Within r²SCAN+rVV10, bayerite (Al(OH)₃) is found to have a cell volume V (Z = 4) of 199.6 Å³. tetragonal CdTiO₂S (P4/mmm) was studied in GGA-PBEsol, where its cell volume V equals 72.26 Å³, its number of atoms in the cell equals 5 and its volume per atom equals 14.45 Å³. Within PET-OMat-S (machine-learned potential), monoclinic ScGa₃In₂N₆ (Pm) is found to have a cell volume V of 136.3 Å³ and a number of formula units Z of 1. Within GGA-PBE, trigonal VSiCSn (P3m1) is found to have a cell volume V of 73.21 Å³, a number of atoms in the cell of 4 and a volume per atom of 18.30 Å³. Within HSE06, orthorhombic Ta₂Mo₄RuIr (Pmmm) is found to have a cell volume V of 125.1 Å³ and a number of formula units Z of 1. Within r²SCAN+D3(BJ), rhombohedral Lu₄Ti₃O₁₂ (R-3) is found to have a cell volume V (hexagonal axes, 57 atoms) of 623.8 Å³. Within SevenNet-l3i5 (machine-learned potential), rhombohedral Sc₄Al₃GaO₁₂ (R3) is found to have a cell volume V (hexagonal axes) of 630.1 Å³, a number of formula units Z of 3 and a volume per atom of 10.50 Å³. orthorhombic CsOH (Cmc2₁) was studied in r²SCAN+D4, where its cell volume V (Z = 4) equals 219.7 Å³. AlIn4P4Sb (P1) was studied in PET-MAD-S 1.6 (machine-learned potential), where its cell volume V equals 261.7 Å³, its number of atoms in the cell equals 10 and its volume per atom equals 26.17 Å³. Within r²SCAN, orthorhombic Ag₂AuGe (Pmmn) is found to have a cell volume V (8 atoms) of 139.8 Å³ and a volume per atom of 17.47 Å³. hexagonal HfNbN₂ (P-6m2) was studied in MACE-MPA-0 (machine-learned potential), where its cell volume V (Z = 1) equals 52.19 Å³ and its volume per atom equals 13.05 Å³. Within r²SCAN, hexagonal TaNbN₂ (P-6m2) is found to have a cell volume V of 43.28 Å³, a number of formula units Z of 1 and a volume per atom of 10.82 Å³. Within GGA-PBEsol, rhombohedral Fe₂Se₃ (R-3c) is found to have a cell volume V (hexagonal axes, 30 atoms) of 467.0 Å³. Within rev-vdW-DF2, monoclinic MnAlCl₆ (C2/m) is found to have a cell volume V (32 atoms) of 714.2 Å³. Within LDA, trigonal PbSi₅C₆ (P3m1) is found to have a cell volume V of 133.4 Å³, a number of formula units Z of 1 and a volume per atom of 11.12 Å³. orthorhombic Ni₃AgCu₂Bi₂ (Pmm2) was studied in GGA-PBE, where its cell volume V (8 atoms) equals 130.3 Å³.